[the study of doping limits (r2SCAN+rVV10, against HSE06's band edges)] monoclinic Mg3Se2S (Cc, #9): n-type doping limit below the conduction band minimum = -0.66 eV, p-type pinning energy relative to the VBM = 0.40 eV